- Pd12PtSb3 (#123): r2SCAN R(450 nm) 63 %, R(550 nm) 67 %, R(633 nm) 63 %, R(650 nm) 62 %
- thiocyanogen (C2N2S2) (#19): MN12-SX calculated E_g (direct) 3.960 eV